DFT results

crystal	symmetry	method	result
Ca$_{2}$EuO$_{6}$Ru	Pc	DFT-r2SCAN	m$_{e}$* 23.00 m₀
AuCu$_{3}$La$_{4}$Rh$_{2}$	Cm	DFT-PBEsol	cell volume per atom 22 Å^3/atom